Simulation summary

scandium zirconium cobalt silicide ScZrCo$_2$Si$_2$ (P2$_1$/m)
functional: r2SCAN meta-GGA
magnetic moment per atom: 0.00 μB per atom

pyrite-type OsS$_2$
functional: HSE06+D3
calculated energy gap: 1.06 eV
experiment: optical gap = 2.0 eV (300 K, direct)